Simulation summary

HgZnCuBO4 (space group I-4, tetragonal) by HSE => total spin moment 0.00 μB/formula unit
VI2Br (space group Cmcm, orthorhombic) by r2SCAN+rVV10 => total spin moment 2.0 μB/formula unit
HfZrTi2V2Ru2 (space group P-4m2) by HSE => total spin moment 0.00 μB/formula unit
K5As4 (space group C2/m) by r2SCAN+rVV10 => total spin moment 0.00 μB/formula unit
NbI2Cl3 (space group Pmmn, orthorhombic) by r2SCAN+rVV10 => total spin moment 0.00 μB/formula unit
WTa3C2 (space group P3m1, trigonal) by r²SCAN => total spin moment 0.00 μB/formula unit
NpPtCsS3 (space group Cmcm, orthorhombic) by r2SCAN+rVV10 => total spin moment 2.6 μB/formula unit
cubic perovskite CrBaO3 (space group Pm-3m, cubic) by r2SCAN-L (remark: not the ground state) => total spin moment 2.0 μB/formula unit
CrBaSe2 (space group Pnma, orthorhombic) by GGA-PBE => total spin moment 0.00 μB/formula unit
K8Sb2Se (space group Immm, orthorhombic) by r²SCAN => total spin moment 0.00 μB/formula unit
RuHgCu2Se4 (space group I-42m, tetragonal) by r2SCAN+rVV10 => total spin moment 0.00 μB/formula unit
Co5Fe3 (space group Amm2, orthorhombic) by LAK => total spin moment 17.13 μB/formula unit